DFT results

formula, space group, method, remark, result
Hf2Ni, #140, DFT-PBEsol, -, "bulk resistivity × MFP, c direction 19.49 10⁻¹⁶ Ω m²"
Pb2HfZrO6, #99, DFT-PBEsol, -, average volume per atom 14.3 Å3/atom
Sr3O2(CN2), P-3m1, DFT-HSE06, -, calculated bandgap energy 4.64 eV
RbAuTe2, #127, DFT-HSE06, -, calculated bandgap energy 1.35 eV
Zr3B4, Immm, DFT-r2SCAN, the magnetic order is undecided, net magnetization 0.04 Bohr magnetons per atom
Zn4Al4Mo3O16, #186, "r²SCAN with independent particles and HSE06's gap, at 589 nm", -, double refraction at 589 nm (if that is longer than the direct-gap wavelength) 0.332; real part of the refractive index at 589 nm (provided the direct gap exceeds the photon energy) 2.33
InZrCl4F, #12, r²SCAN+rVV10, -, wavenumber of the lowest optical phonon at the Γ point 11 1/cm; highest zone-centre vibrational frequency including the LO shift 498 1/cm
Ba2HfReO6, #123, DFT-r2SCAN, -, mass per unit volume 8.79 g/cm3; signed distance to the hull of all other phases (positive above) 23 meV/atom; atomization energy per atom 6.48 eV/atom
BaPb2P2, #164, PET-OMat-S+D3(BJ) (machine-learned potential), without LO-TO splitting, highest optical phonon frequency at Γ 226 1/cm
TlOH, #198, DFT-r2SCAN, -, r2SCAN high-frequency relative permittivity 5.15
KRuO3, #63, DFT-PBE, -, max. atomic moment 0.86 μ_B; magnetisation μ0M 0.00 T; unsigned degree of spin polarisation at EF 0.0 %; FM stabilisation energy against the most favourable competing order -39 meV per magnetic atom
dolomite-type SrSn(BO3)2, -, DFT-r2SCAN, -, average electron effective mass 0.65 mₑ